{"compound": "PbHgSTe", "space_group": "R3m", "method": "r2SCAN meta-GGA", "unit-cell volume (hexagonal axes, 12 atoms) [Å³]": 345.7}